We ran DFT (r2SCAN) on amorphous Ge47Sb6Se27Te20 (remark: a learned potential made the glass) and found that its εs is 26.8.